Q: What does DFT (r2SCAN) give for interstitial C in Zr6In2N (Fm-3m)?
A: The binding energy Eb of one inserted C atom is 2.81 eV, the volume occupied by a single inserted C atom is 4.9 Å^3 and the change in the cell's net magnetic moment due to a single carbon interstitial is -4.48 Bohr magnetons.